Simulation summary

Q: What does DFT (r2SCAN) give for GaHCl$_{2}$ (C2/c)?
A: The r²SCAN energy gap without spin-orbit interaction is 5.30 eV.

Task: estimate the DFT (r2SCAN) result for Zn$_{6}$Ga$_{8}$Sn (R$\bar{3}$).
Answer: density of states at the Fermi energy 0.29 per eV per atom

Q: What does DFT (r2SCAN) give for Co$_{3}$Ni$_{3}$Cu (P4/nmm)?
A: The theoretical energy band gap is 0.00 eV.

Q: What does r2SCAN+U give for marokite (CaMn$_{2}$O$_{4}$)?
A: The mean on-site interatomic force constant (IFC) for Ca is 151 N/m, the mean on-site interatomic force constant (IFC) for Mn is 311 N/m and the mean on-site interatomic force constant (IFC) for O is 194 N/m.

Q: What does DFT (r2SCAN) give for MgTi$_{2}$V (P4/mmm)?
A: The E$_{f}$ is 0.07 eV/atom.

Task: estimate the r2SCAN+U result for Ca2FeMoO6 (P21/c).
Answer: modulus of rigidity (G) 65.0 GPa, elastic modulus 170 GPa, Poisson's ratio ν 0.31, crystallographic density D$_{x}$ 4.66 g/cm³, bulk modulus of elasticity 148 GPa and elastic anisotropy index Aᵁ 0.21

Task: estimate the r2SCAN+rVV10 result for non-crystalline hafnium strontium oxynitride (Hf$_{0.72}$Sr$_{0.28}$O$_{1.067}$N$_{0.436}$) (remark: a learned potential made the glass).
Answer: Cahill-Watson-Pohl minimum thermal conductivity at T = 300 K 0.76 W/(m K), glass-limit thermal conductivity from Cahill's formula for T ≫ Θ$_{D}$ 0.82 W/(m K), v$_{L}$ 4.35 km/s and transverse elastic wave velocity 2.24 km/s

Q: What does DFT (r2SCAN) give for VPdPt$_{2}$ (I4/mmm)?
A: The imaginary part of the dielectric constant due to interband transitions at 0.5 eV is 57, the imaginary part of the dielectric constant due to interband transitions at 0.75 eV is 62, the imaginary part of the dielectric constant due to interband transitions at 1 eV is 54, the imaginary part of the dielectric constant due to interband transitions at 1.25 eV is 60, the imaginary part of the dielectric constant due to interband transitions at 1.5 eV is 48 and the imaginary part of the dielectric constant due to interband transitions at 2 eV is 33.

Task: estimate the r2SCAN + SOC result for BaInAs (P3m1).
Answer: hole-band spin splitting 66 meV, spin splitting of the conduction band 0.00 meV and linear spin-splitting coefficient of the conduction band 0.23 eV Å

Task: estimate the DFT (r2SCAN) result for CoP$_{2}$ (P2$_{1}$/c) (T = 300 K).
Answer: 50% thermal conductivity accumulation frequency 150 cm^-1 and 90% thermal conductivity accumulation frequency 264 cm^-1

Task: estimate the r2SCAN + SOC result for CsLiBeCl4 (P21/m).
Answer: hole-band spin splitting 0.00 meV, k-linear spin-splitting coefficient of the valence band 0.00 eV Å, spin splitting of the conduction band 0.00 meV and linear spin-splitting coefficient of the conduction band 0.00 eV Å

Task: estimate the DFT (r2SCAN) result for YRu$_{3}$B$_{2}$ (P6/mmm) (spin-orbit: if heavy).
Answer: r2SCAN logarithmically averaged phonon energy ħω_log, with the spin-orbit coupling correction if any 15.1 meV, clean-limit London penetration depth (r2SCAN, with any spin-orbit correction) 56 nm, clean-limit coherence length (r2SCAN, with any SOC correction) 96 nm, spread of the SC gap Δ(k) over the FS (r2SCAN, incl. any SOC correction) 114 % and λ$_{ep}$⟨(ħω)²⟩ in r²SCAN, including any correction for spin–orbit coupling 400 meV²

Q: What does r2SCAN + SOC give for YMnCuSi$_{2}$ (I$\bar{4}$m2)?
A: The magnetocrystalline anisotropy K is -0.38 MJ/m³, the magnetocrystalline anisotropy energy is -0.19 meV per magnetic atom and the spin magnetisation is 0.50 T.

Task: estimate the r2SCAN+rVV10 result for Li$_{3}$Nd$_{2}$SmTe$_{6}$ (C2/m).
Answer: energy separation between the two highest valence bands 0.08 eV

Q: What does hybrid DFT (HSE06) give for S on Cd's site in CdBeS2 (Pna21)?
A: The (2+/+) CTL above the VBM is 0.02 eV, the (2+/+) CTL below the CBM is 3.58 eV, the (+/0) CTL above the VBM is 0.96 eV, the (+/0) CTL below the CBM is 2.64 eV, the (0/-) CTL above the VBM is 1.89 eV and the (0/-) CTL below the CBM is 1.70 eV.

Task: estimate the r2SCAN+D3(BJ)-ATM result for a neutral Mg antisite on the Pt site (next to 5 Mg and 4 Zr) in Mg$_{3}$ZrPt$_{2}$ (Pmc2$_{1}$) (periodic cell with 24 atoms).
Answer: mean density of states in a window of roughly ±0.4 eV centred on E$_{F}$ 0.487 states/eV per atom